{"formula": "Cl7Cs3Cu2", "sg": "Ccce", "xc": "r2SCAN+U+rVV10", "electrons per atom (filled shells, Cs 5p)": 6.0, "band centre from the valence band top (filled shells, Cs 5p) [eV]": -6.31, "electrons per atom (filled shells, Cu 3d)": 9.4, "band centre from the valence band top (filled shells, Cu 3d) [eV]": -3.30, "electrons per atom (filled shells, Cl 3p)": 5.6, "band centre from the valence band top (filled shells, Cl 3p) [eV]": -1.63}
{"formula": "Cs5InPb8", "sg": "R-3m", "xc": "DFT-r2SCAN", "electrons per atom (filled shells, Pb 6s)": 1.7, "band centre from the valence band top (filled shells, Pb 6s) [eV]": -7.92, "electrons per atom (filled shells, Pb 6p)": 2.6, "band centre from the valence band top (filled shells, Pb 6p) [eV]": -1.54}
{"formula": "Ag3Ca2Rh", "sg": "R-3m", "xc": "DFT-r2SCAN", "electrons per atom (filled shells, Rh 4d)": 8.9, "band centre from the Fermi level (filled shells, Rh 4d) [eV]": -1.56, "electrons per atom (filled shells, Ag 4d)": 9.9, "band centre from the Fermi level (filled shells, Ag 4d) [eV]": -5.08}
{"formula": "BCl5Y4", "sg": "C2/m", "xc": "r2SCAN+rVV10", "electrons per atom (filled shells, Y 4d)": 1.8, "band centre from the Fermi level (filled shells, Y 4d) [eV]": -3.08, "electrons per atom (filled shells, B 2p)": 2.6, "band centre from the Fermi level (filled shells, B 2p) [eV]": -1.63, "electrons per atom (filled shells, Cl 3p)": 5.4, "band centre from the Fermi level (filled shells, Cl 3p) [eV]": -6.41}